Computed values

Q: What does GGA-PBEsol give for RbAu3AsI (space group P3m1)?
A: The cell volume V (6 atoms) is 188.3 Å³ and the volume per atom is 31.39 Å³.

Q: What does r2SCAN meta-GGA give for HfMn$_{2}$B$_{4}$ (space group Immm)?
A: The volume of the unit cell (14 atoms) is 129.1 Å³.

Q: What does r2SCAN meta-GGA give for CaPb$_{2}$F$_{6}$ (space group P-62m)?
A: The volume of the unit cell is 128.0 Å³ and the number of atoms in the cell is 9.

Task: estimate the r2SCAN meta-GGA result for Y$_{7}$Co$_{6}$Al$_{5}$ (space group Pmc2$_{1}$).
Answer: volume of the conventional unit cell (Z = 2) 692.3 Å³

Q: What does r2SCAN+D3(BJ)-ATM give for S (space group P3121)?
A: The cell volume (3 atoms) is 75.85 Å³.

Q: What does AM05 give for HoPt$_{2}$ (space group Fd-3m)?
A: The cell volume V is 431.3 Å³ and the number of formula units Z is 8.

Q: What does r2SCAN meta-GGA give for SnGe (space group F-43m)?
A: The unit cell volume (8 atoms) is 230.3 Å³ and the volume per atom is 28.79 Å³.

Q: What does r2SCAN meta-GGA give for pyrite-type CoPS?
A: The cell volume (Z = 4) is 157.6 Å³.

Q: What does HISS give for Ir2AgZn3 (space group Cmmm)?
A: The cell volume V (12 atoms) is 168.1 Å³ and the volume per atom is 14.01 Å³.

Task: estimate the r2SCAN meta-GGA result for Rb2CuMgF6 (space group P4/mmm).
Answer: conventional cell volume 134.8 Å³ and number of formula units Z 1

Task: estimate the r2SCAN meta-GGA result for PrFe$_{4}$As$_{12}$ (space group Im-3).
Answer: conventional cell volume (34 atoms) 572.9 Å³

Task: estimate the PBE+D3(BJ) result for AsGaSe$_{2}$Te (space group R3m).
Answer: unit cell volume (hexagonal axes) 353.4 Å³, number of formula units Z 3 and volume per atom 23.56 Å³